Computed values

| Compound | Symmetry | Method | Result |
|---|---|---|---|
| IrSi (iridium monosilicide) | #14 | PBEsol | cell volume 108.8 Å³; number of formula units Z 4 |
| ScHfIrRh | #216 | BLYP+SOC | conventional cell volume (16 atoms) 287.3 Å³ |
| BiSc₂F₃ | #194 | r2SCAN+rVV10 | unit cell volume 201.1 Å³; number of formula units Z 2 |
| Cu₂PbSe₂Te | #44 | PET-OMat-S (machine-learned potential) | conventional cell volume (Z = 2) 318.1 Å³ |